Computed values

Calculations on Mn2Fe3Al4 (space group I4/mmm) (double counting: fixed, bands: r2scan, kelvin: 600) with r2SCAN+DMFT at 600 K with a fixed double counting yield a relative change in resistivity for a tenfold reduction in the assumed scattering rate of 16 %, a thermoelectric power factor S²σ of the paramagnetic phase at 600 K from DMFT of 0.1 μW/(cm K²) and a DMFT-calculated κel at 600 K of 13.47 W/(m·K).